* Cu2MgSnSe4 (I-42m): DFT (r2SCAN) bulk modulus B 59 GPa
* ZnNi8P2 (#2): DFT (r2SCAN) elastic stiffness C11 281 GPa, elastic stiffness C12 168 GPa, elastic stiffness C13 156 GPa, elastic stiffness C22 254 GPa, elastic stiffness C23 161 GPa, elastic stiffness C33 322 GPa
* C8O4Te2 (#29): rVV10 formation enthalpy -0.05 eV atom⁻¹
* thortveitite (scandium pyrosilicate) (#12), V_Sc defect, in the growth limit that most favours this defect: r²SCAN with HSE06 band edges defect formation energy at mid-gap 3.15 eV
* K2USi6O15 (C2/c): r²SCAN+U Vzz(K) 1.13 ×10²¹ V/m², ηQ(K) 0.63, absolute value of the nuclear quadrupole coupling constant of potassium 1.65 MHz, K NQR frequency ν_NQR (highest line) 0.875 MHz
* ZrSiO4 (I41/amd), +3% biaxial strain in the (110) plane: hybrid DFT (HSE06) calculated bandgap energy 6.20 eV; vs experimental value: unstrained ZrSiO4 (body-centred tetragonal, I41/amd): band gap = 6.5 eV (approximate experimental value)
* Ag4Mg5Sc (#123): DFT (r2SCAN) scandium 3d density of states at the Fermi energy per eV per scandium atom 1.78, silver 4d density of states at the Fermi energy per eV per silver atom 0.027
* Ni3ZnSi2 (P6/mmm): hybrid DFT (HSE06) average DOS within approximately ±0.2 eV of the Fermi level 0.351 states/eV per atom